First-principles data

Q: What does DFT (PBEsol) give for Cu4Sr3BaSb4 in C2/m?
A: The formation energy is -0.70 eV atom⁻¹.

Q: What does r2SCAN+rVV10 give for C16H28MnN10O10 in P-1?
A: The distance to the convex hull is 193 meV atom⁻¹, the cohesive energy Ec is 4.57 eV atom⁻¹ and the density ρ is 1.63 g cm⁻³.

Task: estimate the r2SCAN+rVV10 shifted to the HSE06 gap result for YI2Cl in C2/m.
Answer: refractive index extrapolated to infinite wavelength 1.94, clamped-ion dielectric permittivity ε(∞) 3.78, index of refraction at 589 nm 2.01, long-wavelength Δn 0.095, birefringence at 589 nm 0.115 and constringence 19

Q: What does DFT (r2SCAN) give for Cu8SeS5 in F-43m?
A: The real relative permittivity (n² − k²) at 633 nm is 2.3 and the imaginary part of the dielectric function at 633 nm is 0.98.

Task: estimate the DFT (r2SCAN) result for La3Ag4Sn2Ge2 in Immm.
Answer: real relative permittivity (n² − k²) at 633 nm 6.7 and imaginary part of the dielectric function at 633 nm 20

Q: What does DFT (r2SCAN) give for NpSc3Li4Se8 in R-3m?
A: The Li–Se nearest-neighbor distance is 2.71 Å, the Sc–Se nearest-neighbor distance is 2.73 Å and the Np–Se nearest-neighbor distance is 2.87 Å.

Q: What does r2SCAN shifted to the HSE06 gap give for BaSi2P2 in P4_2mc?
A: The theoretical absorption onset relative to the band gap is 0.69 eV, the energy at which direct absorption first reaches 10 per micrometre is 2.33 eV, the direct optical absorption coefficient α at λ = 589 nm is 1.8 per μm and the photovoltaic efficiency limit of a 0.5 μm film from direct optical transitions is 14.0 %.

Task: estimate the r2SCAN+rVV10 result for CsSiTe3 in Cc.
Answer: distance to the convex hull 0.0 meV atom⁻¹, cohesive energy Ec 3.20 eV atom⁻¹, density ρ 4.74 g cm⁻³ and formation enthalpy with spin-orbit coupling -0.574 eV atom⁻¹
Experimentally, CsSiTe3 (monoclinic) has a density of 4.74 g/cm³ (calculated from X-ray cell).